Calculated properties

Calculations on Cu2Pd3Ba [P6/mmm] with r²SCAN yield a total magnetization per formula unit of 0.00 μB.
Calculations on AuBi6Ag7Cs14Cl42 [P-1] with HSEsol yield a total magnetization per formula unit of 0.00 μB.